r2SCAN+rVV10 shifted to the HSE06 gap run on ordered CaBr1.5Cl0.5 (P-3m1, #164) finished: index of refraction at 589 nm for light polarized perpendicular to the c-axis = 1.77, index of refraction for c-polarized light (589 nm) = 1.74
r2SCAN run on CeCuSb2 (P4/nmm) finished: per-atom electron population of the occupied Sb(5s) states = 1.6, occupied Sb 5s band center relative to the Fermi level = -9.44 eV, per-atom electron population of the occupied Sb(5p) states = 3.6, occupied Sb 5p band center relative to the Fermi level = -2.85 eV